Computed values

| compound | space group | system | theory | remark | result |
|---|---|---|---|---|---|
| Si3C2Ge | P1, triclinic | In_Si (site 1 of 6), 1 out of 12 | PET-OMat-S (machine-learned potential) | - | substitution energy 2.1 eV |
| Sc3In2 | R-3m | - | DFT-r2SCAN | - | nearest neighbours (Sc–In) 2.97 Å |
| manganese gallium nitride (Mn3GaN) | Pm-3m, cubic | - | DFT-r2SCAN | - | strongest Raman line efficiency 0 ×10⁻⁹ per cm per sr; total Raman efficiency 0 ×10⁻⁹ per cm per sr |
| Ag3Te2Se | Immm, orthorhombic | - | DFT-r2SCAN | - | volume 23 Å³/atom |
| hafnium molybdenum oxide HfMoO5 | P2_1/c, monoclinic | - | HSE06+D3 | - | energy of formation -2.6 eV/atom |
| BiP2O6 | Cmcm | - | DFT-r2SCAN | - | colour CIELAB (L*) 34; colour CIELAB (a*) 0.00; colour CIELAB (b*) -6; colour CIELAB (C*) 6 |
| nickel bismuth sulfide Ni3Bi2S2 | C2/m, monoclinic | - | DFT-r2SCAN | - | resistivity times mean free path along worst axis 32.4 ×10⁻¹⁶ Ω m² |
| AgCuZnSiTe4 | I-4, tetragonal | free carriers (electrons) | r2SCAN with spin–orbit coupling | The undoped crystal's own electrons and holes change the coefficient by 10 μV/K or more up to 10¹⁸ per cm³ at 600 K and up to 10¹⁹ at 900 K, and the second set's often at heavier doping and lower temperature too. Those values hang on the gap, and on giving electrons and holes the same relaxation time. r2SCAN usually makes a gap too narrow. HSE06 gives these bands a gap of 0.79 eV | Seebeck coefficient at 300 K (doping 1e+18 per cm³) -349 μV/K; Seebeck coefficient at 300 K (doping 1e+19 per cm³) -184 μV/K; Seebeck coefficient at 300 K (doping 1e+20 per cm³) -65 μV/K; Seebeck coefficient at 300 K (doping 1e+21 per cm³) -29 μV/K |
| Tl2Sn2Si2O7 | P-3m1 | - | DFT-r2SCAN | - | electron density of states mass 0.76 m_e; effective density of conduction states at 300 K 1.7e+19 per cm³; distance to the next conduction band 1.28 eV; hole mass 2.2 m_e; hole density of states mass 2.9 m_e; effective density of valence states at 300 K 1.3e+20 per cm³ |
| BaSn4 intermetallic | I4/mmm, tetragonal | - | DFT-r2SCAN | - | colour CIELAB (L*) 83; colour CIELAB (a*) -3; colour CIELAB (b*) -2; colour CIELAB (C*) 3 |
| BaZrGe3O9 | P-6c2, hexagonal | - | DFT-r2SCAN | - | elastic constant (C11) 140 GPa; elastic constant (C12) 59.4 GPa; elastic constant (C13) 74.6 GPa; elastic constant (C33) 175 GPa; elastic constant (C44) 38.4 GPa |
| monoclinic bismuth titanate | - | free carriers (electrons) | r2SCAN with spin–orbit coupling | - | Seebeck coefficient at 900 K (doping 1e+18 per cm³) -664 μV/K; Seebeck coefficient at 900 K (doping 1e+19 per cm³) -466 μV/K; Seebeck coefficient at 900 K (doping 1e+20 per cm³) -273 μV/K; Seebeck coefficient at 900 K (doping 1e+21 per cm³) -111 μV/K |
| strontium lanthanum aluminum oxide SrLaAl3O7 | Cmm2, orthorhombic | absolute temperature 300 K | DFT-r2SCAN | - | lattice thermal conductivity within one 100 nm grain (a) 2.4 W/(m K); lattice thermal conductivity within one 100 nm grain (b) 2.6 W/(m K); lattice thermal conductivity within one 100 nm grain (c) 2.1 W/(m K) |
| MgHg2Cd2Te5 | I-4m2 | (001) surface, ending in half a plane of Hg over Te and Hg, from the bulk band edges | r2SCAN+rVV10 | - | surface ionization energy 5.1 eV |
| chalcopyrite GaAlAs2 | I-42d | holes | HSE06 with spin–orbit coupling | - | Seebeck coefficient at 300 K (doping 1e+18 per cm³) 461 μV/K; Seebeck coefficient at 300 K (doping 1e+19 per cm³) 268 μV/K; Seebeck coefficient at 300 K (doping 1e+20 per cm³) 112 μV/K; Seebeck coefficient at 300 K (doping 1e+21 per cm³) 44 μV/K |
| yttrium niobium gallium carbide Y2Nb4Ga3C3 | C2/c, monoclinic | - | DFT-r2SCAN | - | electrons per atom (filled shells, Y 4d) 2.0; electrons per atom (filled shells, Nb 4d) 4.0; band centre from the Fermi level (filled shells, Nb 4d) -3.07 eV; electrons per atom (filled shells, Ga 4s) 1.1; band centre from the Fermi level (filled shells, Ga 4s) -6.77 eV; electrons per atom (filled shells, Ga 4p) 2.3 |
| I-42d ZnSnP2(110) on P-4m2 AlInP2(100) [zincblende (110)] | - | - | r2SCAN+rVV10 | - | work of separation 2.04 J/m²; shortest distance across 2.36 Å; interface dipole 0.00 eV |
| Ni6BP2 | P-62m, hexagonal | - | DFT-r2SCAN | - | phonon-limited resistivity at 300 K 12 μΩ cm |
| strontium calcium copper fluoride SrCaCuF6 | P-31c, trigonal | - | DFT-r2SCAN | - | energy above hull 105 meV/atom; cohesive energy 4.80 eV/atom; density 3.64 g/cm³ |
| ilmenite-type zinc metastannate | R-3, rhombohedral | +1.5% biaxial strain parallel to (0001) | DFT-PBEsol | - | static permittivity 16 |
| SbAs5S3Se6 | Cm, monoclinic | - | r2SCAN+D3(BJ) | - | energy of formation -0.1 eV/atom |
| CaFe2Al3 intermetallic | Cmcm, orthorhombic | - | DFT-r2SCAN | - | net moment 0.0 μB/atom |
| MgScV2MoN5 | P63mc | double counting: fixed, bands: r2scan, kelvin: 600 | r2SCAN+DMFT at 600 K with a fixed double counting, paramagnetic | - | paramagnet's gap by DMFT 0.0 eV; mass enhancement by DMFT 1.48; electronic heat capacity coefficient γ by DMFT, per formula unit 12.1 mJ/(mol K²); paramagnet's largest lasting local moment along one axis by DMFT 0.41 μB; largest instantaneous local moment along one axis by DMFT 1.76 μB |
| LaRhCuGa2 intermetallic | P4/nmm, tetragonal | - | DFT-r2SCAN | - | permittivity at 633 nm (ε1) -7.8; permittivity at 633 nm (ε2) 15 |